1. α-magnesium orthosilicate, Li incorporated on the Mg sublattice (LiMg): the study of a defect (r2SCAN, along one configuration coordinate) defect luminescence FWHM at 300 K 0.82 eV, Huang-Rhys factor of the defect 17.5